zircon-type ScVO4 (I41/amd), V on Sc's site
functional: r2SCAN with HSE06 band edges
remark: further charges may be stable
unpaired electron count at charge +2: 0.00
unpaired electron count at charge +1: 1
unpaired electron count at charge 0: 2

Mg1 Se3 Zn2 (Cc, no. 9), N_{Se}, site 4a at 0.37 0.41 0.12
functional: r2SCAN with HSE06 band edges
remark: further charges may be stable
unpaired electron count at charge 0: 1
unpaired electron count at charge -1: 0.00

tungsten oxytetrafluoride (I4, no. 79), Hᵢ
functional: r2SCAN+rVV10 with HSE06 band edges
remark: further charges may be stable
unpaired electron count at charge +1: 0.00
unpaired electron count at charge 0: 1

Ag3TaS4 (P-43m), Ti on Ta's site
functional: r2SCAN+rVV10 with HSE06 band edges
remark: further charges may be stable
unpaired electron count at charge 0: 1
unpaired electron count at charge -1: 0.00

wolframite-type InVO4 (P2/c), interstitial O
functional: r2SCAN with HSE06 band edges
unpaired electron count at charge +3: 1
unpaired electron count at charge +2: 0.00
unpaired electron count at charge +1: 1
unpaired electron count at charge 0: 0.00
unpaired electron count at charge -2: 0.00

barium aluminum niobate (Fm3̄m, no. 225), Si_{Al}
functional: r2SCAN with HSE06 band edges
remark: further charges may be stable
unpaired electron count at charge +1: 0.00
unpaired electron count at charge 0: 1

Ge1 Nb1 Rh1 (F4̄3m, no. 216), V_{Nb}
functional: r2SCAN with HSE06 band edges
unpaired electron count at charge +1: 0.00
unpaired electron count at charge 0: 1

Mg2TeSe (I-42d), Al on Mg's site
functional: r2SCAN+rVV10 with HSE06 band edges
remark: further charges may be stable
unpaired electron count at charge +1: 0.00
unpaired electron count at charge 0: 1

BaGa2Ge2O8 (P21/c), Si on Ga's site, site 4e at 0.07 0.69 0.06
functional: r2SCAN with HSE06 band edges
unpaired electron count at charge +1: 0.00
unpaired electron count at charge 0: 1
unpaired electron count at charge -1: 0.00

Ag1 Na3 O2 (Ibam, no. 72), F_{O}
functional: r2SCAN with HSE06 band edges
remark: further charges may be stable
unpaired electron count at charge +1: 0.00
unpaired electron count at charge 0: 1

Ge2 N6 Sr5 (C2/c, no. 15), N_{Ge}
functional: r2SCAN with HSE06 band edges
unpaired electron count at charge +1: 0.00
unpaired electron count at charge 0: 1
unpaired electron count at charge -1: 0.00

monoclinic lanthanum oxyorthosilicate, N_{O}, site 4e at 0.29 0.07 0.37
functional: r2SCAN with HSE06 band edges
unpaired electron count at charge +3: 0.00
unpaired electron count at charge +1: 0.00
unpaired electron count at charge 0: 1
unpaired electron count at charge -1: 0.00

Ru1 S1 Sb1 (P2₁/c, no. 14), V_{S}
functional: r2SCAN with HSE06 band edges
unpaired electron count at charge 0: 0.00
unpaired electron count at charge -1: 1
unpaired electron count at charge -2: 0.00

Bi3 In1 Se8 Sn2 (C2/m, no. 12), Mn_{In}
functional: r2SCAN+rVV10 with HSE06 band edges
remark: further charges may be stable
unpaired electron count at charge 0: 4
unpaired electron count at charge -1: 5

I4 Na2 Pb1 (Cmmm, no. 65), Iᵢ
functional: r2SCAN+rVV10 with HSE06 band edges
unpaired electron count at charge +1: 0.00
unpaired electron count at charge 0: 1
unpaired electron count at charge -1: 0.00

Ga1 La1 O5 Sr2 (Fmmm, no. 69), vanadium-on-gallium substitution
functional: r2SCAN with HSE06 band edges
unpaired electron count at charge +2: 0.00
unpaired electron count at charge +1: 1
unpaired electron count at charge 0: 2
unpaired electron count at charge -1: 3
unpaired electron count at charge -2: 4